{"formula": "Ta3TiW4", "sg": "Cmmm", "xc": "optB88-vdW", "remark": "doubtful: it includes the strain energy of another functional's geometry", "E_form [eV/atom]": -0.06}
{"formula": "Ti4Fe2Ga5", "sg": "P2/m", "xc": "r²SCAN", "E_form [eV/atom]": -0.35}